Computed values

| crystal | symmetry | theory | result |
|---|---|---|---|
| Hf2N2Se | P-3m1 | r²SCAN | elastic constant (C11) 291 GPa; elastic constant (C12) 139 GPa; elastic constant (C13) 94.0 GPa; elastic constant (C33) 281 GPa; elastic constant (C44) 98.6 GPa; elastic constant (C14) 18.2 GPa |
| Co2(TeO3)F2 | Pnma | r2SCAN+U | elastic constant (C11) 137 GPa; elastic constant (C12) 52.5 GPa; elastic constant (C13) 53.6 GPa; elastic constant (C22) 178 GPa; elastic constant (C23) 52.9 GPa; elastic constant (C33) 112 GPa |
| C10H6O4N4 | Fmmm | r2SCAN+rVV10 | elastic constant (C11) 29.6 GPa; elastic constant (C12) 1.4 GPa; elastic constant (C13) 4.9 GPa; elastic constant (C22) 49.4 GPa; elastic constant (C23) 44.5 GPa; elastic constant (C33) 247 GPa |
| VP2 | C2/m | r²SCAN | elastic constant (C46) 17.4 GPa |
| Ba4Ta3VO12 | Im-3m | r2SCAN+U | elastic constant (C11) 312 GPa; elastic constant (C12) 89.0 GPa; elastic constant (C44) 92.4 GPa |
| Sr3RhO6 | R-3 | r²SCAN | elastic constant (C11) 159 GPa; elastic constant (C12) 69.9 GPa; elastic constant (C13) 76.3 GPa; elastic constant (C33) 122 GPa; elastic constant (C44) 27.9 GPa; elastic constant (C14) -0.6 GPa |
| CaSn3S4 | Pm | r2SCAN+rVV10 and r2SCAN | elastic constant (C44) 10.5 GPa; elastic constant (C55) 11.2 GPa; elastic constant (C66) 49.9 GPa; elastic constant (C15) -1.0 GPa; elastic constant (C25) 1.8 GPa; elastic constant (C35) 5.5 GPa |
| Sr2N | R-3m | r2SCAN+rVV10 | elastic constant (C11) 76.3 GPa; elastic constant (C12) 23.1 GPa; elastic constant (C13) 4.6 GPa; elastic constant (C33) 48.3 GPa; elastic constant (C44) 2.3 GPa; elastic constant (C14) -1.0 GPa |
| BaLaSb2Se6 | P21/c | r2SCAN+rVV10 | elastic constant (C46) 1.7 GPa |
| K4MnRu4(CO3)8·8H2O | P-1 | r2SCAN+U+rVV10 | elastic constant (C11) 35.0 GPa; elastic constant (C12) 25.5 GPa; elastic constant (C13) 23.2 GPa; elastic constant (C22) 49.3 GPa; elastic constant (C23) 33.2 GPa; elastic constant (C33) 73.1 GPa |
| MgZrS3 | P21/m | r²SCAN | elastic constant (C44) 29.6 GPa; elastic constant (C55) 31.6 GPa; elastic constant (C66) 15.9 GPa; elastic constant (C15) 6.3 GPa; elastic constant (C25) 3.3 GPa; elastic constant (C35) 23.3 GPa |
| C4H20MnN2O10S2 | P-1 | r2SCAN+U+rVV10 | elastic constant (C44) 7.9 GPa; elastic constant (C55) 17.5 GPa; elastic constant (C66) 18.1 GPa; elastic constant (C14) -6.4 GPa; elastic constant (C15) -8.2 GPa; elastic constant (C16) 5.9 GPa |
| Mo2N | Pmm2 | r²SCAN | elastic constant (C11) 495 GPa; elastic constant (C12) 179 GPa; elastic constant (C13) 240 GPa; elastic constant (C22) 667 GPa; elastic constant (C23) 182 GPa; elastic constant (C33) 531 GPa |
| Sc6AgTe2 | P-62m | r²SCAN | elastic constant (C11) 133 GPa; elastic constant (C12) 59.0 GPa; elastic constant (C13) 47.3 GPa; elastic constant (C33) 108 GPa; elastic constant (C44) 53.6 GPa |
| La2Y3Mg | P-1 | r²SCAN | elastic constant (C44) 11.7 GPa; elastic constant (C55) 20.1 GPa; elastic constant (C66) 12.6 GPa; elastic constant (C14) -2.3 GPa; elastic constant (C15) -2.9 GPa; elastic constant (C16) -11.6 GPa |
| TiTa | P21/m | r²SCAN | elastic constant (C46) -8.4 GPa |
| ScPdAs | Pnma | r²SCAN | elastic constant (C44) 57.2 GPa; elastic constant (C55) 60.0 GPa; elastic constant (C66) 72.0 GPa |
| CuCoF6 | C2/m | r2SCAN+U+rVV10 | elastic constant (C46) 1.8 GPa |
| C7H8KNO3 | P21/c | r2SCAN+rVV10 | elastic constant (C44) 12.5 GPa; elastic constant (C55) 6.3 GPa; elastic constant (C66) 5.7 GPa; elastic constant (C15) -3.5 GPa; elastic constant (C25) 1.4 GPa; elastic constant (C35) 1.0 GPa |
| Pb5O4(SO4) | P21/c | r²SCAN | elastic constant (C44) 16.5 GPa; elastic constant (C55) 17.0 GPa; elastic constant (C66) 12.0 GPa; elastic constant (C15) 5.1 GPa; elastic constant (C25) 1.5 GPa; elastic constant (C35) 3.8 GPa |
| RbVO3 | Pbcm | r²SCAN | elastic constant (C11) 36.1 GPa; elastic constant (C12) 21.1 GPa; elastic constant (C13) 21.8 GPa; elastic constant (C22) 41.4 GPa; elastic constant (C23) 16.5 GPa; elastic constant (C33) 78.2 GPa |
| Co2Rh3Pt4 | C2/m | r²SCAN | elastic constant (C11) 368 GPa; elastic constant (C12) 181 GPa; elastic constant (C13) 150 GPa; elastic constant (C22) 314 GPa; elastic constant (C23) 200 GPa; elastic constant (C33) 389 GPa |
| Co5Ir2 | C2/m | r²SCAN | elastic constant (C46) 0.3 GPa |
| La2Zn5Al3 | Ibam | r²SCAN | elastic constant (C44) 60.3 GPa; elastic constant (C55) 60.6 GPa; elastic constant (C66) 60.1 GPa |
| K2CdZr(C2O4)4·8H2O | I-4 | r2SCAN+rVV10 | elastic constant (C11) 90.9 GPa; elastic constant (C12) 26.6 GPa; elastic constant (C13) 18.7 GPa; elastic constant (C33) 43.5 GPa; elastic constant (C44) 13.0 GPa; elastic constant (C66) 0.1 GPa |
| NiSeO3·2H2O | P21/c | r2SCAN+U | elastic constant (C11) 151 GPa; elastic constant (C12) 38.7 GPa; elastic constant (C13) 34.9 GPa; elastic constant (C22) 81.9 GPa; elastic constant (C23) 34.6 GPa; elastic constant (C33) 71.4 GPa |
| Nb2F13 | P-1 | r2SCAN+rVV10 | elastic constant (C11) 24.7 GPa; elastic constant (C12) 9.4 GPa; elastic constant (C13) 4.6 GPa; elastic constant (C22) 26.7 GPa; elastic constant (C23) 8.6 GPa; elastic constant (C33) 28.6 GPa |
| Zn3FeCr8S16 | R3m | r²SCAN | elastic constant (C11) 158 GPa; elastic constant (C12) 64.8 GPa; elastic constant (C13) 59.3 GPa; elastic constant (C33) 165 GPa; elastic constant (C44) 41.7 GPa; elastic constant (C14) -7.9 GPa |
| Zr2ZnB2 | Cmmm | r²SCAN | elastic constant (C11) 388 GPa; elastic constant (C12) 87.2 GPa; elastic constant (C13) 86.6 GPa; elastic constant (C22) 197 GPa; elastic constant (C23) 117 GPa; elastic constant (C33) 289 GPa |
| La3NiPt2Sn3 | P-62m | r²SCAN | elastic constant (C11) 144 GPa; elastic constant (C12) 56.1 GPa; elastic constant (C13) 74.8 GPa; elastic constant (C33) 155 GPa; elastic constant (C44) 49.5 GPa |
| Ni6GeTe2 | I4mm | r²SCAN | elastic constant (C11) 189 GPa; elastic constant (C12) 60.1 GPa; elastic constant (C13) 112 GPa; elastic constant (C33) 169 GPa; elastic constant (C44) 67.6 GPa |
| Tl2ZrSe3 | P21/m | r2SCAN+rVV10 | elastic constant (C44) 23.8 GPa; elastic constant (C55) 26.1 GPa; elastic constant (C66) 16.4 GPa; elastic constant (C15) 7.3 GPa; elastic constant (C25) -11.2 GPa; elastic constant (C35) 2.8 GPa |